Calculated properties

a FeCoP(210) slab [Pnma] was studied in DFT-r2SCAN, where its work function φ equals 4.75 eV.
NbMn3Te4 [P-43m] was studied in PET-OMat-S (machine-learned potential) (remark: without LO-TO splitting), where its highest Γ-point phonon frequency equals 220 cm-1.
Ca3LaZrNb3O12 [Pc] (double counting: following, bands: pbesol, kelvin: 600) was studied in PBEsol+DMFT at 600 K, where its magnetic-ion contribution to the states at the poorer edge of the DMFT gap (0 if there is no gap or a wide band sets it) equals 0.00 %.
Within DFT-r2SCAN, Th7Ge2S6 [Fm-3m] is found to have a total magnetic moment per atom of 0.00 Bohr magnetons per atom.
Within DFT-r2SCAN, Na2U2VS6 [C2/m] is found to have a DOS at EF with SOC of 0.21 per eV per atom.
BiGa3(BO3)4 [R32] was studied in DFT-r2SCAN, where its most intense Raman peak equals 638 cm-1, its strongest Raman peak area as % of total spectral area equals 21, its Raman efficiency (strongest line) equals 16 ×10⁻⁹ per cm per sr, its sum of the scattering efficiencies of all Raman lines equals 74 ×10⁻⁹ per cm per sr and its average electronic dielectric constant equals 3.71.
Zn-site Li in YZnPO [R-3m] was studied in DFT-HSE06, where its (0/-1) level relative to the valence band maximum equals 0.02 eV and its (0/-1) level's depth below the conduction band minimum equals 2.02 eV.
Within r2SCAN+rVV10, germanium diiodide (GeI2) [P63mc] is found to have a CBM effective mass of 0.30 m0.
Within r2SCAN+rVV10 shifted to the HSE06 gap, C4H16ClN8NpO6 [C2/c] is found to have a n (λ = 589 nm, E at 36° to c) of 1.59, a n (E ∥ b, λ = 589 nm) of 1.60 and an index of refraction at 47° to the a-axis for a wavelength of 589 nm of 1.69.
Within DFT-r2SCAN, Y6Ge2PSe3 [C2/m] is found to have a bare Drude plasma energy of 3.21 eV, a minimum unscreened plasma energy over polarizations of 3.02 eV, a lowest plasmon energy of 16.14 eV, a solar absorptance of an opaque sample of 64 %, a VLT (10 nm film) of 46 % and a width of the hyperbolic region of 0.00 eV.
Within HSE06+D3(BJ), HfSn2S6 [P-31m] (remark: without LO-TO splitting) is found to have a highest Γ-point phonon frequency of 346 cm-1.
Within r2SCAN with HSE06 band edges, AlN(10-10) covered by RuB2 (remark: this method failed its lab check) is found to have an n-type Schottky barrier height of 1.92 eV and a p-type Schottky barrier height of 3.69 eV.
Ta2NbFe3 [P4/mmm] was studied in r2SCAN + spin-orbit coupling, where its Nb orbital moment for magnetization along the a axis equals -0.009 Bohr magnetons.
Within PET-MAD-S 1.6 (machine-learned potential), Cs2RbIn9 [I-4m2] is found to have an E_f of -0.27 eV/atom.
Li2BaTa2O7 [I4/mmm] was studied in DFT-r2SCAN, where its density equals 7.19 g/cc, its decomposition energy ΔEd (compound minus competing phases) equals 11 meV per atom and its cohesive energy equals 6.44 eV/atom.
Within r2SCAN+U, CaCoRuO6 [P312] is found to have a calculated smallest valence-to-conduction band separation at the same k-point of 0.38 eV.